Computed values

a dielectric-dependent hybrid + spin-orbit coupling predicts that the PbHfO3/Sr0.5Ca0.5Zr0.25Ti0.75O3 interface on a (001) KTaO3 substrate has a valence band offset ΔE_v (positive if lower in Sr0.5Ca0.5Zr0.25Ti0.75O3) of 0.876 eV, a calculated E_g(PbHfO3) of 3.05 eV and a calculated E_g(Sr0.5Ca0.5Zr0.25Ti0.75O3) of 3.84 eV.

MACE-MPA-0 (machine-learned potential) predicts that monoclinic Sr2LuAsO6 (C2/m) (at the lattice parameters of Sr2LuSbO6) has a VRH shear modulus G of 59.11 GPa, a Hill-averaged Young's modulus of 147.3 GPa, a Poisson's ratio from the Hill-averaged bulk and shear moduli of 0.246, a longitudinal sound speed in the polycrystalline material of 5.335 km/s, an isotropic aggregate V_S of 3.096 km/s and a Debye temperature from elastic constants of 424.1 K.

rVV10 predicts that ZrSn2SSe5 (P3m1) has a cell volume per atom of 26.1 Å³ per atom.

r²SCAN gives monoclinic Sr3Pt2Si4 (C2/m) an electronic density of states N(E_F) with SO coupling of 0.26 per eV per atom.

r2SCAN+rVV10 gives Fm-3m Al(100) on Fm-3m ThP(100) an interface separation energy of 1.44 J/m^2, a smallest cross-interface atomic separation of 2.44 Å and a work function of Al minus that of ThP of 1.47 eV.

r²SCAN predicts that LaSc2Si4 (Immm) (remark: metallic, and in good metals electrons carry most of the heat) has a B/G ratio of 1.61, a longitudinal sound velocity v_L of 6.61 km/s, a transverse speed of sound of 3.85 km/s, a Debye sound velocity v_D of 4.27 km/s, a Debye temperature (Θ_D) of 471 K and a minimum lattice contribution to the thermal conductivity of 1.1 W/(m·K).

GGA-PBEsol predicts that tetragonal CuHf2Bi3 (P-4m2) has a stiffness matrix element C33 of 155.2 GPa, a stiffness matrix element C44 of 40.31 GPa, a Poisson's ratio from the Hill-averaged bulk and shear moduli of 0.294, a longitudinal sound speed in the polycrystalline material of 3.443 km/s, an isotropic aggregate V_S of 1.861 km/s and a Debye temperature from elastic constants of 217.9 K.

r²SCAN predicts that Ra2MgB6O12 (R-3) has a mean Bader charge on radium atoms of 1.71 e, a mean Bader charge on magnesium atoms of 1.78 e, a mean Bader charge on boron atoms of 2.41 e and a mean Bader charge on oxygen atoms of -1.64 e.

As measured, Fe0.75Rh0.25 (alloy) has a saturation moment per atom of 2.39 μB (0 K). r²SCAN predicts that orthorhombic Fe3Rh (Immm) has a μ_0M of 2.23 T and a spin polarization at the Fermi level of -36 %.

r2SCAN+U predicts that BaSr6Bi3Fe3O16 (I4mm) has a net magnetic moment μ of 0.00 μB/atom.

r²SCAN gives tetragonal NiIr2Zn5 (I4/mmm) a zz component of the Ni electric-field-gradient tensor in its principal axis system of 1.87 ×10²¹ V/m², an EFG asymmetry (Ni) of 0.00, an unsigned quadrupole coupling constant (QCC) of Ni of 7.31 MHz and a highest Ni NQR frequency of 3.66 MHz.

r²SCAN gives the (103) surface of BaFe2As2 (I4/mmm) (ending in Fe over As) a vertical relaxation of surface iron (negative towards the centre of the slab) of -0.38 Å.

r2SCAN+U and HSE06 predicts that monoclinic CoGa2F9 (C2/m) has a static dielectric constant κ of 6.8.

r²SCAN predicts that a (010) slab of laffittite (AgHgAsS3) (terminated by S over Hg, from the bulk band edges) has a surface ionisation energy of 6.12 eV.

r2SCAN+rVV10 gives the monoclinic KB5O7(OH)2·H2O (110) surface (P21/c) (terminated by H over BO) a filled surface-state position with respect to the VB maximum of 0.59 eV, a depth of empty surface states below the conduction band minimum of 0.21 eV and a tensile surface stress τ averaged over in-plane directions of 0.1 N/m.

r2SCAN+U predicts that MgCoCr4O8 (F-43m) has an elastic stiffness constant C11 of 265 GPa, an elastic stiffness constant C12 of 156 GPa and an elastic stiffness constant C44 of 96.0 GPa.

r²SCAN predicts that orthorhombic Cu3VO6 (Cmc21) has an incompressibility of 60 GPa.

r2SCAN+U gives rhombohedral NiAsO3 (R3) a mass density of 5.83 g/cm^3 and an E_compound − E_competing phases of 238 meV atom⁻¹.

PET-OMat-S (machine-learned potential) predicts that orthorhombic Ni2Co3Ga (Cmmm) has a lowest optical phonon frequency at Γ (imaginary shown as negative) of 127.5 1/cm.

r²SCAN gives triclinic YMo2Fe5Co5 (P-1) a zz component of the Y electric-field-gradient tensor in its principal axis system of 0.86 ×10²¹ V/m², an EFG asymmetry (Y) of 0.74, a zz component of the Mo electric-field-gradient tensor in its principal axis system of -5.54 ×10²¹ V/m², an EFG asymmetry (Mo) of 0.75, an unsigned quadrupole coupling constant (QCC) of Mo of 2.95 MHz and a highest Mo NQR frequency of 0.813 MHz.

r²SCAN predicts that hexagonal Sr2PdAgP2 (P-6m2) has a unit-cell edge length a of 4.255 Å, a c-axis length of 8.682 Å, a mass density of 5.508 g/cm^3 and a nearest-neighbor distance averaged over all atoms of 2.719 Å.

r2SCAN + spin-orbit coupling predicts that trigonal HfSeS (P3m1) (remark: The undoped crystal's own electrons and holes change the coefficient by 10 μV/K or more up to 10¹⁸ per cm³ at 900 K, and the second set's often at heavier doping and lower temperature too. Those values hang on the gap, and on giving electrons and holes the same relaxation time. r2SCAN usually makes a gap too narrow. HSE06 gives these bands a gap of 1.28 eV) has an undoped electrical conductivity over relaxation time at 600 K of 0.0018 ×10¹⁸ per Ω m s and an undoped electrical conductivity over relaxation time at 900 K of 0.063 ×10¹⁸ per Ω m s.

r²SCAN gives monoclinic Mg3CrHf2N6 (C2/m) a ρ × λ (worst axis) of 211 ×10⁻¹⁶ Ω m² and a spin polarization P of the electric current of 100 %.

r2SCAN+rVV10 predicts that the rhombohedral Pb3Ir2Te3 (01-12) surface (R-3) (remark: may be polar) has a surface energy of 1.04 J/m^2.

r²SCAN predicts that trigonal ordered ZrNi2Ga0.5Al0.5 (P-3m1) has a 450 nm reflectance of 50 %, a 550 nm reflectance of 45 %, a 633 nm reflectance of 42 % and a 650 nm reflectance of 41 %.

r2SCAN+rVV10 shifted to the HSE06 gap predicts that Mg2Al2Se4S (P-3m1) has a refractive index in the long-wavelength limit of 2.33, an electronic part of the relative permittivity (ε_el) of 5.43, an index of refraction at 589 nm of 2.44, a static electronic birefringence of 0.072, a birefringence at 589 nm of 0.089 and an energy at which direct absorption first reaches 1 per micrometre of 3.41 eV.

GGA-PBEsol gives the tetragonal SrLa4 (101) surface (I4/mmm) (11.0-Å-thick slab) a surface energy of 0.78 J/m^2.

HSE predicts that BaLa2Cr2O7 (I4/mmm) has a maximum absolute local magnetic moment on Cr (atomic-sphere integration) of 2.40 Bohr magnetons.

MACE-MPA-0 (machine-learned potential) predicts that tetragonal BaRhGa (P4/nmm) (remark: doubtful: it relaxed to a cell whose proportions differ from the given one's by over 8%) has an E_form of -0.58 eV/atom.

GLLB-SC predicts that orthorhombic B4P2AsSb (Pmm2) has an electron band mass of 0.31 m₀.

r²SCAN predicts that orthorhombic Ca2Au3In (Fmmm) has a spectral width of the indefinite-permittivity range of 0.61 eV and a ⟨ε_2^inter⟩ (800–2500 nm) of 25.

HSE predicts that trigonal Sr3As4O12Br2 (P-3) has a calculated smallest direct gap of 4.67 eV.